Computed values

When MnGe [P6/mmm, #191] is calculated with DFT (r2SCAN), the E_f is 0.01 eV atom⁻¹. When TaTiW2 [P4/mmm, #123] is calculated with DFT (PBEsol), the E_f is -0.01 eV atom⁻¹.